With r2SCAN + SOC, we obtain for tetradymite Bi2Te2S (remark: The undoped crystal's own electrons and holes change the coefficient by 10 μV/K or more up to 10¹⁸ per cm³ at 300 K, up to 10¹⁹ at 600 K and up to 10²⁰ at 900 K, and the second set's often at heavier doping and lower temperature too. Those values, of which some even have their sign reversed, hang on the gap, and on giving electrons and holes the same relaxation time. r2SCAN usually makes a gap too narrow. HSE06 gives these bands a gap of 0.18 eV) a undoped Seebeck coefficient (300 K) of -148 μV/K.

Calculations on Cu2C3S3 [No. 2] with r2SCAN + SOC (remark: The undoped crystal's own electrons and holes change the coefficient by 10 μV/K or more up to 10²¹ per cm³ at 300 K, up to 10²¹ at 600 K and up to 10²¹ at 900 K, and the second set's often at heavier doping and lower temperature too. Those values, of which some even have their sign reversed, hang on the overlap, and on giving electrons and holes the same relaxation time. r2SCAN can close a real gap. HSE06 gives these bands no gap) yield a undoped Seebeck coefficient (third, 300 K) of 36 μV/K, a undoped Seebeck coefficient (third, 600 K) of 67 μV/K and a undoped Seebeck coefficient (third, 900 K) of 90 μV/K.

With HSE06 + SOC, we obtain for CaP7 [No. 14] a undoped Seebeck coefficient (best conducting, 900 K) of -216 μV/K, a undoped Seebeck coefficient (second, 900 K) of -135 μV/K and a undoped Seebeck coefficient (third, 900 K) of -358 μV/K.

Calculations on AgCuGeSe3 [No. 9] with r2SCAN + SOC (remark: The undoped crystal's own electrons and holes change the coefficient by 10 μV/K or more up to 10¹⁹ per cm³ at 300 K, up to 10²⁰ at 600 K and up to 10²⁰ at 900 K, and the second set's often at heavier doping and lower temperature too. Those values, of which some even have their sign reversed, hang on the gap, and on giving electrons and holes the same relaxation time. r2SCAN usually makes a gap too narrow. HSE06 gives these bands a gap of 0.41 eV) yield a undoped Seebeck coefficient (best conducting, 300 K) of -9 μV/K, a undoped Seebeck coefficient (best conducting, 600 K) of -3 μV/K, a undoped Seebeck coefficient (best conducting, 900 K) of -38 μV/K, a undoped Seebeck coefficient (second, 300 K) of -114 μV/K, a undoped Seebeck coefficient (second, 600 K) of -104 μV/K and a undoped Seebeck coefficient (second, 900 K) of -83 μV/K.

With r2SCAN + SOC, we obtain for DyAuGe [No. 186] (remark: The undoped crystal's own electrons and holes change the coefficient by 10 μV/K or more up to 10²⁰ per cm³ at 300 K, up to 10²⁰ at 600 K and up to 10²⁰ at 900 K, and the second set's often at heavier doping and lower temperature too. Those values, of which some even have their sign reversed, hang on the overlap, and on giving electrons and holes the same relaxation time. r2SCAN can close a real gap. In the DFT code and without spin-orbit coupling, HSE06 gives these bands no gap) a undoped Seebeck coefficient (a, 300 K) of -31 μV/K, a undoped Seebeck coefficient (a, 600 K) of -22 μV/K, a undoped Seebeck coefficient (a, 900 K) of -11 μV/K, a undoped Seebeck coefficient (c, 300 K) of -45 μV/K, a undoped Seebeck coefficient (c, 600 K) of -51 μV/K and a undoped Seebeck coefficient (c, 900 K) of -41 μV/K.

With r2SCAN + SOC, we obtain for LaInS3 [No. 62] (remark: The undoped crystal's own electrons and holes change the coefficient by 10 μV/K or more up to 10¹⁸ per cm³ at 900 K, and the second set's often at heavier doping and lower temperature too. Those values hang on the gap, and on giving electrons and holes the same relaxation time. r2SCAN usually makes a gap too narrow. HSE06 gives these bands a gap of 1.79 eV) a undoped Seebeck coefficient (900 K) of -282 μV/K.

With r2SCAN + SOC, we obtain for BeP2 [No. 14] a undoped Seebeck coefficient (600 K) of 44 μV/K.

With r2SCAN + SOC, we obtain for rock-salt ZrC [No. 225] (remark: The undoped crystal's own electrons and holes change the coefficient by 10 μV/K or more up to 10²¹ per cm³ at 300 K, up to 10²¹ at 600 K and up to 10²¹ at 900 K, and the second set's often at heavier doping and lower temperature too. Those values, of which some even have their sign reversed, hang on the overlap, and on giving electrons and holes the same relaxation time. r2SCAN can close a real gap. HSE06 gives these bands no gap) a undoped Seebeck coefficient (300 K) of -10 μV/K, a undoped Seebeck coefficient (600 K) of -14 μV/K and a undoped Seebeck coefficient (900 K) of -15 μV/K.